First-principles data

DFT (r2SCAN) gives HfZrSnC in P63mc a bulk resistivity times mean free path along the axis where the product is largest of 21.4 ×10⁻¹⁶ Ω m².
DFT (r2SCAN) gives Ni7GaSb2As2 in I4/mmm, tetragonal a bulk resistivity times mean free path along the axis where the product is largest of 64.8 ×10⁻¹⁶ Ω m².
DFT (r2SCAN) gives Zr2VRh in P4/mmm, tetragonal a bulk resistivity times mean free path along the axis where the product is largest of 21.9 ×10⁻¹⁶ Ω m².
DFT (r2SCAN) predicts that BaSr2Pd2 in P4/mbm has a bulk resistivity times mean free path along the axis where the product is largest of 73.7 ×10⁻¹⁶ Ω m².
DFT (r2SCAN) gives NiPt4Zn3 in I4/mmm a bulk resistivity times mean free path along the axis where the product is largest of 19.6 ×10⁻¹⁶ Ω m².
r2SCAN+rVV10 predicts that CaCrC in P4/nmm, tetragonal has a bulk resistivity times mean free path along the axis where the product is largest of 64.1 ×10⁻¹⁶ Ω m².
DFT (r2SCAN) predicts that Ca2Ni2In in C2/c has a bulk resistivity times mean free path along the axis where the product is largest of 30.8 ×10⁻¹⁶ Ω m².
r2SCAN+rVV10 predicts that Ti2IrSe6 in C2/m has a bulk resistivity times mean free path along the axis where the product is largest of 419 ×10⁻¹⁶ Ω m².